Simulation summary

YBiCr2O6 in R3 by r2SCAN+U -> electrons per atom (filled shells, Cr 3d) 4.1, band centre from the valence band top (filled shells, Cr 3d) -2.39 eV, electrons per atom (filled shells, O 2p) 5.0, band centre from the valence band top (filled shells, O 2p) -3.43 eV
BaMgGa3 in Cmcm by DFT-r2SCAN -> states at the Fermi level 0.45 per eV per atom
Y2Ag2TeSe3 in Cm, no. 8 by r2SCAN+rVV10 -> elastic constant (C46) -2.3 GPa
GaS in R3m, no. 160, carriers: holes, per-atom: 0.1 by DFT-r2SCAN -> superconducting temperature with 0.1 holes per atom in r2SCAN 3.0 K, superconducting temperature by anisotropic theory with 0.1 holes per atom in r2SCAN 3.4 K, electron-phonon coupling λ with 0.1 holes per atom in r2SCAN 0.60, logarithmic mean energy of the phonons that couple with 0.1 holes per atom in r2SCAN 12.6 meV
Sc5Zr in P-62m, no. 189 by DFT-r2SCAN -> volume 24.5 Å³ per atom
K4CeY3Te8 in R-3m, no. 166 by r2SCAN+rVV10 -> mean electron effective mass 2.20 electron masses
BaAuP in P63/mmc, no. 194 by r2SCAN+rVV10 -> interband ε2 (0.5 eV) 16, interband ε2 (0.75 eV) 12, interband ε2 (1 eV) 6.7, interband ε2 (1.25 eV) 6.1, interband ε2 (1.5 eV) 7.4, interband ε2 (2 eV) 10
Ba2Co2ClF7 in P21/m by r2SCAN+U -> shear modulus 28.2 GPa, Young's modulus 73.8 GPa, Poisson ratio 0.31, density 4.89 g/cm³, hydrostatic bulk modulus 63.2 GPa, universal anisotropy index 0.45